Simulation summary

Formula	Space group	Theory	Mean linear thermal expansion at 300 K in the full quasi-harmonic approximation by HSE06 [10⁻⁶/K]	experiment
B20 CoSi	P213	fully quasi-harmonic phonons in HSE06 (with r2SCAN's k-mesh correction)	9.0	linear thermal expansion coefficient = 11.1 10⁻⁶/K (293 to 1073 K)